Rb₂SbBrCl₆ (P-1) was studied in r2SCAN+SOC, where its spin-splitting energy ΔE (VB) equals 0.00 meV, its spin-splitting parameter α of the valence band equals 0.00 eV Å, its conduction band spin-splitting energy equals 0.00 meV and its conduction-band spin-splitting coefficient α equals 0.00 eV Å.